Simulation summary

PBEsol gives Sc4Bi3Te (space group Cmmm) an average DOS within approximately ±0.4 eV of the Fermi level of 0.400 states/eV per atom, a G_Hill of 35.99 GPa, an E_VRH of 91.37 GPa, a polycrystalline Poisson's ratio ν (Hill average) of 0.269, a longitudinal wave speed cL in a polycrystal of 3.891 km/s and a polycrystalline shear wave velocity of 2.186 km/s.
PBEsol gives Ni5Ir7 (space group Pmm2) an average DOS within approximately ±0.4 eV of the Fermi level of 1.414 states/eV per atom.
r2SCAN predicts that a neutral Mg_Al center (site 2 of 3) in Al9Mg5 (space group R-3m) (supercell of 56 atoms) has an average DOS within approximately ±0.4 eV of the Fermi level of 0.392 states/eV per atom.
r2SCAN+rVV10 predicts that a Li_Mg center in RhRuZrMg (space group P4mm) (1/8 substitution) has an average DOS within approximately ±0.4 eV of the Fermi level of 0.472 states/eV per atom.
HSE06 gives NbZr2Si2 (space group P4/mbm) an average DOS within approximately ±0.4 eV of the Fermi level of 0.374 states/eV per atom.
PBEsol predicts that MoTa2 (space group P4/mmm) has an average DOS within approximately ±0.4 eV of the Fermi level of 0.928 states/eV per atom, a G_Hill of 71.07 GPa, an E_VRH of 193.3 GPa, an elastic modulus C11 of 350.9 GPa, an elastic modulus C12 of 167.1 GPa and an elastic modulus C13 of 172.5 GPa.
HSE06 predicts that Pt8B3C (space group P422) (on the lattice of Fe8B3C) has an average DOS within approximately ±0.4 eV of the Fermi level of 0.295 states/eV per atom.
LDA predicts that CuClI (space group P1) (ordered P1 structure with 62% unlike-atom pairs) has an average DOS within approximately ±0.4 eV of the Fermi level of 0.578 states/eV per atom.
HSE06 predicts that Ti2HfN2 (space group C2/m) has an average DOS within approximately ±0.4 eV of the Fermi level of 0.293 states/eV per atom.
LDA predicts that a Cu_Ni center in NiRh2Ti (space group P4/mmm) (1/8 substitution) has an average DOS within approximately ±0.4 eV of the Fermi level of 0.909 states/eV per atom.
r2SCAN predicts that NiPd2 (space group I4/mmm) (AFM stacking of FM (001) layers) has an average DOS within approximately ±0.4 eV of the Fermi level of 1.020 states/eV per atom, a max. atomic spin moment ms of 1.084 μB and a total energy relative to the FM-initialised calculation of 21.45 meV per Ni atom.
MS-PBEl gives InAgSeTe (space group R3m) an average DOS within approximately ±0.4 eV of the Fermi level of 0.269 states/eV per atom.
PBEsol predicts that Zn4AgInLa6 (space group I4/mmm) has an average DOS within approximately ±0.4 eV of the Fermi level of 0.945 states/eV per atom, a G_Hill of 22.05 GPa, an E_VRH of 58.10 GPa, an elastic modulus C11 of 92.63 GPa, an elastic modulus C12 of 21.15 GPa and an elastic modulus C13 of 45.73 GPa.
r2SCAN gives AlV3C2 (space group P6_3/mmc) an average DOS within approximately ±0.4 eV of the Fermi level of 0.480 states/eV per atom.
r2SCAN predicts that PdNiMgSrSi2 (space group P2/c) (superlattice period 2 + 2) has an average DOS within approximately ±0.4 eV of the Fermi level of 0.420 states/eV per atom.
r2SCAN predicts that AlRuNb (space group Amm2) has an average DOS within approximately ±0.4 eV of the Fermi level of 0.842 states/eV per atom.
r2SCAN predicts that ordered Sn0.5Ge0.5Si4C (space group Cm) has an average DOS within approximately ±0.4 eV of the Fermi level of 0.144 states/eV per atom, a Γ-point frequency of the computational cell's topmost phonon branch of 733.1 cm⁻¹ and a ΔE_mix vs. P3m1 GeSi4C and P3m1 SnSi4C of 9.713 meV per atom.
SCAN+rVV10 gives Cr6Ti7 (space group R-3m) an average DOS within approximately ±0.4 eV of the Fermi level of 1.176 states/eV per atom.
r2SCAN+SOC predicts that CoSrSi (space group P4/nmm) has an average DOS within approximately ±0.4 eV of the Fermi level of 0.552 states/eV per atom.
r2SCAN predicts that a neutral Pt_Ga center in SnGaPt4 (space group P4/mmm) (supercell of 24 atoms) has an average DOS within approximately ±0.4 eV of the Fermi level of 0.466 states/eV per atom.
PBEsol predicts that a Ni_Si center in Sc3Si2 (space group P4/mbm) (1/12 substitution) has an average DOS within approximately ±0.4 eV of the Fermi level of 0.903 states/eV per atom.
LDA predicts that a S_O center in FeRuBa2O6 (space group Fm-3m) (1/24 substitution) (remark: not the ground state; doubtful) has an average DOS within approximately ±0.4 eV of the Fermi level of 0.566 states/eV per atom, a DOS spin polarization near EF of 28.65 % and a max. atomic spin moment ms of 3.545 μB.
PBEsol predicts that Re substituting for Mn in Y3Mn2Ni7 (space group C2/m) (1 in 6) has an average DOS within approximately ±0.4 eV of the Fermi level of 0.915 states/eV per atom, a DOS spin polarization near EF of -10.40 %, a total spin moment ms of the cell of 15.75 μB and a max. atomic spin moment ms of 2.786 μB.
SOGGA predicts that Bi2Y3S (space group P-3m1) has an average DOS within approximately ±0.4 eV of the Fermi level of 0.336 states/eV per atom.